Formula & Symmetry & Method & Remark & Result \\
\hline
Fe3Ir2 & I4/mmm & r2SCAN & the magnetic order is undecided & magnetisation 2.00 T; size of the spin polarisation at Fermi level 57 %; lead of parallel spins over the best other order 0.1 meV per magnetic atom \\
Sr2ScOsO6 & P-1 & r2SCAN & - & magnetisation 0.00 T; lead of parallel spins over the best other order -86 meV per magnetic atom \\